DFT results

Ru5Ta4Sc [P4/mmm]; DFT (r2SCAN); occupation n_3d per Sc atom 1.8; DOS-weighted average of E − EF over occupied Sc 3d states -2.76 eV; occupation n_5d per Ta atom 3.8; DOS-weighted average of E − EF over occupied Ta 5d states -3.76 eV; occupation n_4d per Ru atom 7.3; DOS-weighted average of E − EF over occupied Ru 4d states -3.53 eV
RhCrO4 [P2_1/c]; hybrid DFT (HSE06); computed energy gap for one spin direction 3.15 eV
6H-Ir2YBa3O9; DFT (r2SCAN); bulk modulus 133 GPa
Ni2W3Ta [Fmm2]; PBEsol+DMFT; maximum long-time d-shell magnetic moment in the paramagnetic phase 0.090 μB; maximum equal-time d-shell moment 1.094 μB; quasi-particle mass in units of the bare band mass 1.090
GaNb6Ta [Pm-3]; DFT (r2SCAN); formation energy from the elements -0.15 eV atom⁻¹
Li2Pd(OH)6·2H2O [P2_1/c]; r²SCAN+rVV10; formation energy from the elements -1.19 eV atom⁻¹
AgBiSCl2 [Cmcm], electrons; r²SCAN with spin–orbit coupling (remark: The undoped crystal's own electrons and holes change the coefficient by 10 μV/K or more up to 10¹⁸ per cm³ at 900 K, and the second set's often at heavier doping and lower temperature too. Those values hang on the gap, and on giving electrons and holes the same relaxation time. r2SCAN usually makes a gap too narrow. HSE06 gives these bands a gap of 1.55 eV); S (300 K, doping 1e+18 cm⁻³) -508 μV K⁻¹; S (300 K, doping 1e+19 cm⁻³) -311 μV K⁻¹; S (300 K, doping 1e+20 cm⁻³) -131 μV K⁻¹; S (300 K, doping 1e+21 cm⁻³) -26 μV K⁻¹
LiAlGe [F-43m], B on Ge's site, in the growth that favours it most; r²SCAN with HSE06 band edges; defect formation energy with EF halfway between the VBM and CBM 0.77 eV
molybdenum(110)/Ta-ended ditantalum boride (001) stack; r²SCAN+rVV10; work of separation 5.33 J m-2; adhesion energy Wad (capped at twice the metal's surface energy) 5.33 J m-2; contact angle θ 55 deg; interfacial spacing d 2.32 angstrom
Li2NaAsSe4 [I-42m]; r²SCAN+rVV10; mh* (ab plane) 1.7 m_e; hole effective mass along the c axis 1.3 m_e
PbSn0.75Ti0.25O3/SrZr0.25Sn0.75O3 on PrScO3(001); a dielectric-dependent hybrid with spin–orbit coupling; valence band lineup (PbSn0.75Ti0.25O3 measured from SrZr0.25Sn0.75O3) 1.114 eV; computed band gap of PbSn0.75Ti0.25O3 3.453 eV; computed band gap of SrZr0.25Sn0.75O3 5.426 eV
ZrRhBi [F-43m]; DFT (r2SCAN); energy above the convex hull 0.0 meV atom⁻¹; cohesive energy of the solid 5.31 eV atom⁻¹; theoretical density 10.19 g cm⁻³; ΔHf (incl. SOC) -0.789 eV atom⁻¹
MgAgNa2Br5 [Cmc2_1]; r²SCAN+rVV10; cell volume per atom 26.5 A^3/atom
PtZrSi [Pnma], conduction electrons; r²SCAN with spin–orbit coupling (remark: The undoped crystal's own electrons and holes change the coefficient by 10 μV/K or more up to 10²⁰ per cm³ at 300 K, up to 10²⁰ at 600 K and up to 10²¹ at 900 K, and the second set's often at heavier doping and lower temperature too. Those values hang on the overlap, and on giving electrons and holes the same relaxation time. HSE06 gives these bands no gap); S (900 K, doping 1e+18 cm⁻³) -19 μV K⁻¹; S (900 K, doping 1e+19 cm⁻³) -20 μV K⁻¹; S (900 K, doping 1e+20 cm⁻³) -27 μV K⁻¹; S (900 K, doping 1e+21 cm⁻³) -66 μV K⁻¹
Ti7SiN8 [Fm-3m]; DFT (r2SCAN); mean net atomic charge of Ti from Bader analysis 1.79 e; mean net atomic charge of Si from Bader analysis 3.10 e; mean net atomic charge of N from Bader analysis -1.95 e
magnesium scandium selenide spinel, point defect Mg_i, in the growth limit that most favours this defect; r²SCAN with HSE06 band edges (remark: further charges may be stable); defect formation energy with EF halfway between the VBM and CBM 0.01 eV
AlSr2BaO4F [I4/mcm], point defect Mg_Al; r²SCAN with HSE06 band edges (remark: further charges may be stable); ZPL of the conduction-band-to-defect transition (initial charge state 0) 4.77 eV; relaxation energy E_rel (electron capture, initial charge 0) 1.26 eV; mean energy of the phonons coupled to electron capture by a center of charge 0 52 meV; lower bound on the electron–phonon coupling strength (Huang–Rhys S) for electron capture at defect charge 0 24.4; classical ΔEb for nonradiative electron capture at charge 0 2.43 eV; PL band maximum ħω_max for radiative capture of a CBM electron in charge state 0 3.51 eV
Ga8InAg6 [R-3]; DFT (r2SCAN); occupation n_4s per Ga atom 1.2; DOS-weighted average of E − EF over occupied Ga 4s states -6.28 eV; occupation n_4p per Ga atom 2.2; DOS-weighted average of E − EF over occupied Ga 4p states -4.00 eV
MgZnGeO4 [P4122]; DFT (r2SCAN) (remark: signs depend on the cell's orientation); piezoelectric charge constant (d14) -0.3 pC/N
Cd2HgMgS4 [I-42m], hole carriers; r²SCAN with spin–orbit coupling; max. power factor/τ (T = 300 K) 18 ×10¹⁰ W/(m K² s); max. power factor/τ (T = 600 K) 48 ×10¹⁰ W/(m K² s); max. power factor/τ (T = 900 K) 74 ×10¹⁰ W/(m K² s)
HgCdMg2Se4 [Cm]; r²SCAN+rVV10+SOC; conduction-band effective mass 0.14 m_e
Ir3MgCa2Si4 [P-4m2]; DFT (r2SCAN); Ca 3d projected DOS at the Fermi level (states/eV per Ca atom) 0.44; Ir 5d projected DOS at the Fermi level (states/eV per Ir atom) 0.55; Si 3p projected DOS at the Fermi level (states/eV per Si atom) 0.49
Pd3AuBi8 [R-3]; the Boltzmann equation for a metal (on r²SCAN's electron-phonon coupling, with PBEsol's spin-orbit correction); electron mean free path λ at 300 K (r2SCAN, with any SOC correction) 4.7 nm; ρph(300 K) 79.89 μΩ·cm; electrical resistivity of a square nanowire 8 nm wide at 300 K (r2SCAN, with any SOC correction) 115.1 μΩ·cm; Drude relaxation time at 300 K (r2SCAN, with any spin-orbit correction) 8.9 fs; r2SCAN electrical resistivity anisotropy ratio (max/min, including any SOC correction) 1.06; ρph(300 K) along the best-conducting direction (r2SCAN, SOC-corrected where applicable) 77.08 μΩ·cm
palladosilicide (dipalladium silicide); DFT (r2SCAN); formation energy from the elements -0.67 eV atom⁻¹; vs experiment: formation enthalpy = -240 kJ/mol (298 K)
PdNiIn2 [Fm-3m], (110) surface, 9.0 Å film; DFT (PBEsol); E_surf 0.97 J m-2
Pd4Cu3Ge2 [C2/m]; DFT (r2SCAN); bulk modulus 165 GPa
Mn6CN [R-3]; DFT (r2SCAN); mean net atomic charge of Mn from Bader analysis 0.55 e; mean net atomic charge of C from Bader analysis -1.65 e; mean net atomic charge of N from Bader analysis -1.63 e
Ga3NAs2 [I-4m2], biaxial ε∥ = +1%, (001) plane; MS-PBEl; strain energy per atom 1.547 meV atom⁻¹; average in-plane stress (tensile positive) 1.058 GPa
Ag2BeGeTe3Se [P1], biaxial ε∥ = +1.5%, (001) plane; PET-OMAD-S (machine-learned potential); cell volume per atom 26.7 A^3/atom
MoMn3 [Immm], (001) plane strained biaxially by -2.4%, remaining dimensions unchanged; PBEsol+DMFT; computed bandgap energy 0.00 eV
Ru3Nb5 [P4/mmm], (110) surface plane, slab thickness = 4.5 Å; DFT (PBEsol); N(E) within ~0.2 eV of EF 1.243 states/eV per atom
Cd4Te3Se [R3m], N on Se's site; hybrid DFT (HSE06) (remark: further charges may be stable); ε(0/-) − Ev 0.07 eV; Ec − ε(0/-) 1.12 eV